Computed values

PET-OMat-S+D3(BJ) (machine-learned potential) predicts that a two-dimensional (2D) nanosheet of monoclinic Ge1 S1 Se5 Sn2 in #8 (3 layers) has a cleavage energy Ecl of 0.38 J/m².

r2SCAN gives Cu3Au-type TiPt3 a formation energy from the elements of -0.92 eV per atom.

LDA predicts that cubic Ag1 As1 Mg1 in #216 has a density of electronic states g(E) within roughly 0.4 eV on either side of the Fermi level of 0.114 states/eV per atom.

PET-MAD gives monoclinic Al2 Ba3 Ga2 O9 in #5 (temperature: 1200) a mean linear thermal expansion coefficient from 300 to 1200 K by molecular dynamics with a universal interatomic potential of 8.7 ppm/°C and a thermal expansion anisotropy (max − min over the cell axes) from 300 K to 1200 K in MD with a universal interatomic potential of 10.8 ppm/°C.